First-principles data

Calculations on (ZrO2)0.6(Bi2O3)0.176(TiO2)0.224 glass with r2SCAN+rVV10 (remark: a learned potential made the glass) yield a vibrational entropy (300 K) of 2.59 k_B per atom and a ZPE of 63.6 meV atom⁻¹.

Calculations on (HfO2)0.638(ZrO2)0.298(Al2O3)0.064 glass with r2SCAN+rVV10 (remark: a learned potential made the glass) yield a vibrational entropy (300 K) of 2.32 k_B per atom and a ZPE of 69.9 meV atom⁻¹.